Calculated properties

| formula | space group | theory | remark | result |
|---|---|---|---|---|
| tetragonal Ba2NbSnO6 | P4/mmm | DFT-HSE06 | - | volume of the conventional unit cell 141.8 Å³; number of formula units Z 1; volume per atom 14.18 Å³ |
| rhombohedral Bi | R-3m | CHGNet 0.3.0 (machine-learned potential) | doubtful: it relaxed to a cell whose proportions differ from the given one's by over 8% | volume of the conventional unit cell (hexagonal axes, 6 atoms) 211.6 Å³ |
| trigonal CdBi2O6 | P-31m | LAK | - | volume of the conventional unit cell (9 atoms) 131.1 Å³; volume per atom 14.56 Å³ |
| Nb2MoVSe8 | Pm | DFT-PBEsol | doubtful | volume of the conventional unit cell (12 atoms) 237.7 Å³; volume per atom 19.81 Å³ |
| colquiriite LiCAF | - | HSEsol | - | volume of the conventional unit cell (18 atoms) 204.8 Å³ |
| SrCoCuGa2 | P4/mmm | DFT (LDA) | - | volume of the conventional unit cell 91.80 Å³; number of formula units Z 1 |
| cubic double perovskite barium magnesium rhenium oxide | - | DFT-r2SCAN | - | volume of the conventional unit cell 528.4 Å³; number of atoms in the cell 40 |
| rhombohedral Fe23B3C3 | R3m | DFT-r2SCAN | - | volume of the conventional unit cell (hexagonal axes, Z = 3) 892.6 Å³ |
| orthorhombic Ta2NbGe6 | C222 | rSCAN | - | volume of the conventional unit cell (Z = 2) 290.2 Å³; volume per atom 16.12 Å³ |
| Ba3GeO4 | Pmn21 | DFT-HSE06 | - | volume of the conventional unit cell 328.2 Å³; number of atoms in the cell 16 |
| rhombohedral La3Pt3PbBi3 | R3c | DFT-r2SCAN | - | volume of the conventional unit cell (hexagonal axes) 1608 Å³; number of atoms in the cell 60 |
| rhombohedral ScKSe2 | R3m | DFT-HSE06 | - | volume of the conventional unit cell (hexagonal axes) 344.6 Å³; number of atoms in the cell 12 |
| tetragonal TiNbCN | P4/mmm | DFT-PBE | - | volume of the conventional unit cell 41.96 Å³; number of atoms in the cell 4 |
| PtSi2As2 | P21/c | DFT-r2SCAN | - | volume of the conventional unit cell (10 atoms) 184.0 Å³ |
| wurtzite InAs | P63mc | GFN1-xTB (tight binding) | - | volume of the conventional unit cell 112.5 Å³; number of formula units Z 2; volume per atom 28.13 Å³ |
| tetragonal Pd2Au | I4/mmm | DFT-r2SCAN | - | volume of the conventional unit cell 94.56 Å³; number of atoms in the cell 6 |
| orthorhombic In2VAsO8 | Amm2 | DFT-PBEsol | - | volume of the conventional unit cell 322.2 Å³; number of formula units Z 2 |
| monoclinic Li3ZnAlS4 | P2_1 | DFT-r2SCAN | - | volume of the conventional unit cell 332.5 Å³; number of formula units Z 2 |
| rhombohedral Cs3CeY3Se8 | R-3m | r²SCAN+rVV10 | - | volume of the conventional unit cell (hexagonal axes) 1530 Å³; number of formula units Z 3 |
| monoclinic Pb2Cd2SnSe5 | C2/m | MACE-MPA-0 (machine-learned potential) | - | volume of the conventional unit cell 538.2 Å³; number of formula units Z 2 |
| tetragonal Rb2GeBr4 | I4/mmm | PET-MAD-S 1.6 (machine-learned potential) | - | volume of the conventional unit cell 513.4 Å³; number of atoms in the cell 14 |
| α-lithium nitride | - | PET-MAD (a learned potential that was trained on r²SCAN), at its own relaxed structure and not DFT's | - | volume of the conventional unit cell (Z = 1) 43.60 Å³; volume per atom 10.90 Å³ |
| zircon-type neodymium vanadate | - | BLYP | - | volume of the conventional unit cell (24 atoms) 367.0 Å³ |
| CoCuZnAl | Cmm2 | DFT-PBEsol | doubtful: it relaxed to a cell whose proportions differ from the given one's by over 8% | volume of the conventional unit cell 95.34 Å³; number of formula units Z 2 |
| monoclinic VSnS4 | P2/m | vdW-DF-cx | - | volume of the conventional unit cell (Z = 1) 119.4 Å³ |
| wurtzite aluminum arsenide | P6_3mc | PET-OMAD-S (machine-learned potential) | - | volume of the conventional unit cell (4 atoms) 91.57 Å³; volume per atom 22.89 Å³ |
| orthorhombic CuAu3Al2 | Pmc2_1 | DFT-r2SCAN | - | volume of the conventional unit cell (12 atoms) 184.8 Å³ |
| monoclinic In2Al3GaN6 | Cm | PBEsol+D3(BJ) | - | volume of the conventional unit cell (Z = 2) 290.2 Å³ |
| tetragonal LuBiGa2O6 | P4/mmm | DFT-PBEsol | - | volume of the conventional unit cell (Z = 1) 111.0 Å³ |
| cubic BaPt4Al | F-43m | DFT-PBEsol | - | volume of the conventional unit cell 448.7 Å³; number of formula units Z 4; volume per atom 18.69 Å³ |
| La2BiTe | Cmme | PET-OMat-S (machine-learned potential) | - | volume of the conventional unit cell 1136 Å³; number of atoms in the cell 32 |
| orthorhombic ZrAsSe | Immm | DFT-r2SCAN | - | volume of the conventional unit cell 247.8 Å³; number of atoms in the cell 12 |